DFT results

crystal & space group & method & result \\
\hline
CrTi6O12 (chromium titanium oxide) & P-1, #2 & r2SCAN+U & C24 14.3 GPa; C25 -25.4 GPa; C26 12.4 GPa; C34 -0.5 GPa; C35 20.5 GPa; C36 -24.3 GPa \\
CaLaSi2 (calcium lanthanum silicide) & Pmc2_1, #26 & r2SCAN meta-GGA & C44 37.8 GPa; C55 58.1 GPa; C66 40.4 GPa \\
SrB2S4 & P2_1/c, #14 & r2SCAN meta-GGA & C44 29.7 GPa; C55 27.0 GPa; C66 28.4 GPa; C15 -4.9 GPa; C25 -2.5 GPa; C35 -21.2 GPa \\
intermetallic RuRh4Pt5 & P4/mmm, #123 & r2SCAN meta-GGA & C11 443 GPa; C12 167 GPa; C13 200 GPa; C33 341 GPa; C44 147 GPa; C66 101 GPa \\
intermetallic Zr2CoNi & Amm2, #38 & r2SCAN meta-GGA & C11 189 GPa; C12 101 GPa; C13 132 GPa; C22 177 GPa; C23 109 GPa; C33 199 GPa \\
ErMo2SbO9 & C2/c, #15 & r2SCAN meta-GGA & C44 36.4 GPa; C55 30.9 GPa; C66 33.0 GPa; C15 -4.2 GPa; C25 -1.8 GPa; C35 -4.4 GPa \\
lithium orthoniobate (Li3NbO4) & I-43m, #217 & r2SCAN meta-GGA & C11 156 GPa; C12 78.5 GPa; C44 90.4 GPa \\
Sc3Zr2N4 (scandium zirconium nitride) & R-3m, #166 & r2SCAN meta-GGA & C11 380 GPa; C12 93.3 GPa; C13 72.6 GPa; C33 306 GPa; C44 49.2 GPa; C14 -12.3 GPa \\
intermetallic YCuGa & P-6m2, #187 & r2SCAN meta-GGA & C11 183 GPa; C12 60.4 GPa; C13 54.9 GPa; C33 109 GPa; C44 51.7 GPa \\
Ni2PdTiO6 & R3 & r2SCAN+U & C11 335 GPa; C12 153 GPa; C13 157 GPa; C33 294 GPa; C44 105 GPa; C14 -4.7 GPa \\
intermetallic MoCr8 & I4/mmm, #139 & r2SCAN meta-GGA & C11 318 GPa; C12 17.9 GPa; C13 18.5 GPa; C33 308 GPa; C44 101 GPa; C66 99.1 GPa \\
Bi2Ga2Al2O9 & Pbam & r2SCAN meta-GGA & C11 173 GPa; C12 91.5 GPa; C13 60.8 GPa; C22 191 GPa; C23 71.8 GPa; C33 242 GPa \\
intermetallic BaAg2Al3 & P6/mmm, #191 & r2SCAN meta-GGA & C11 112 GPa; C12 42.8 GPa; C13 42.3 GPa; C33 136 GPa; C44 47.9 GPa \\
Ti4VFe & C2/m & r2SCAN meta-GGA & C46 -16.5 GPa \\
Ca4Cu3Si & Pmm2 & r2SCAN meta-GGA & C44 26.3 GPa; C55 18.9 GPa; C66 21.8 GPa \\
(NH4)2Zn(H2P2O7)2·2H2O & P-1 & r2SCAN+rVV10 & C45 1.6 GPa; C46 3.7 GPa; C56 2.7 GPa \\